Crystal & Space group & Method & Result \\
\hline
Mg3Ga2 & P4/mbm & DFT (r2SCAN) & spectral position of the reflectivity minimum 460 nm; reflectance at the local minimum of the reflection spectrum 73 % \\
MnFeTe4 & P2/m & r2SCAN+rVV10 & Drude plasma energy ħΩ_p 4.12 eV; rms band velocity at the Fermi level 6.00 ×10⁵ m/s; interconnect figure of merit ρλ 19.0 ×10⁻¹⁶ Ω m²; lowest Drude plasma frequency 4.01 eV; ωp,max 4.24 eV; ρλ product along the best axis 18.3 ×10⁻¹⁶ Ω m² \\